Computed values

As₂SO₂ (C2, No. 5) by SevenNet-l3i5+D3(BJ) (machine-learned potential) => unit cell volume 190.8 Å³, number of atoms in the cell 10
BiSbSe₄ (P1̄, No. 2) by rev-vdW-DF2 => unit-cell volume 344.8 Å³, number of atoms in the cell 12
Zr₂CO (P4/mmm, No. 123) by GGA-PBEsol => unit cell volume (Z = 1) 48.78 Å³
Ga₅Y₃Si (P6̄2m, No. 189) by r2SCAN meta-GGA => unit cell volume (9 atoms) 183.6 Å³, volume per atom 20.40 Å³
YRh2 (Fd-3m) by BLYP => unit cell volume (Z = 8) 449.3 Å³, volume per atom 18.72 Å³
In₂PAs (P3m1, No. 156) by r2SCAN meta-GGA => conventional cell volume 108.1 Å³, number of formula units Z 1
CuRbH₂ (Fd3̄m, No. 227) by MACE-MPA-0 (machine-learned potential) => cell volume V (32 atoms) 496.7 Å³
WCu₂S₂Se₂ (P2, No. 3) by PBE+D3(BJ) => unit cell volume (7 atoms) 155.7 Å³, volume per atom 22.24 Å³
LiH2OCl (Cmcm) by GGA-PBEsol => unit-cell volume 428.9 Å³, number of atoms in the cell 40, volume per atom 10.72 Å³
MnTcI2Br4 (C2) by r²SCAN+U => volume of the conventional unit cell (Z = 2) 536.0 Å³
C₃H₃IO₂ (Cmce, No. 64) by HSE06+D3(BJ) => unit cell volume (72 atoms) 965.1 Å³
zinc-blende MgTe by PBE+D3 => cell volume 269.9 Å³, number of formula units Z 4
ScAuO₂ (P6₃/mmc, No. 194) by GGA-PBEsol => unit cell volume (Z = 2) 108.4 Å³
CoTaBaO₆ (P312, No. 149) by MACE-MPA-0 (machine-learned potential) => unit cell volume (9 atoms) 133.9 Å³, volume per atom 14.87 Å³
AuPdNi₂ (Pmm2, No. 25) by MACE-MPA-0 (machine-learned potential) => volume of the unit cell (4 atoms) 56.40 Å³
VLi₃S₄ (P4̄3m, No. 215) by r2SCAN meta-GGA => cell volume V 208.7 Å³, number of formula units Z 1
ZnLi₁₀GeSi₄Te₄Se₁₂ (C2, No. 5) by r²SCAN+rVV10 => unit-cell volume 1540 Å³, number of atoms in the cell 64, volume per atom 24.07 Å³
Y₂SeSTe (Imm2, No. 44) by HSE06 hybrid DFT => conventional cell volume (10 atoms) 311.5 Å³
MgZn2Se2Te (Imm2) by GGA-PBEsol => cell volume (Z = 2) 305.6 Å³
InCd₂Rh₃ (P4/mmm, No. 123) by MS0 => unit-cell volume (6 atoms) 97.16 Å³
SnWO5 (Pmc21) by MACE-MPA-0 (machine-learned potential) => unit cell volume 242.5 Å³, number of atoms in the cell 14
Cu₂ScYAs₄ (P4mm, No. 99) by r2SCAN meta-GGA => unit-cell volume (8 atoms) 142.5 Å³
Zn₆AuPd₂ (P6̄2m, No. 189) by r²SCAN+SOC => unit cell volume (9 atoms) 132.0 Å³
BeCd3Se4 (P-43m) by GGA-PBEsol => unit-cell volume (8 atoms) 199.4 Å³
Ni₆Ru₃WMo₂ (C2/m, No. 12) by r²SCAN+SOC => volume of the conventional unit cell (24 atoms) 298.8 Å³
ordered Ti₀.₅Zr₀.₅SSe (P3m1, No. 156) by PBE+D3(BJ) => cell volume (6 atoms) 127.4 Å³, volume per atom 21.23 Å³
VYO₄ (P4/nbm, No. 125) by SG4 => unit cell volume 138.1 Å³, number of atoms in the cell 12
NbBiPb₂O₆ (Pmm2, No. 25) by GGA-PBEsol => volume of the unit cell 167.1 Å³, number of formula units Z 1
Sn₃MgO₄ (I4mm, No. 107) by SevenNet-0+D3(BJ) (machine-learned potential) => conventional cell volume 270.1 Å³, number of formula units Z 2
KCr2Te4 (R-3m) by r²SCAN+rVV10 => unit-cell volume (hexagonal axes) 580.2 Å³, number of atoms in the cell 21
MoSi₅C₆ (P3m1, No. 156) by DFT-LDA => volume of the unit cell (12 atoms) 127.0 Å³, volume per atom 10.58 Å³
AlNi₁₅Fe₄ (P4/mmm, No. 123) by r2SCAN meta-GGA => volume of the conventional unit cell 217.0 Å³, number of formula units Z 1, volume per atom 10.85 Å³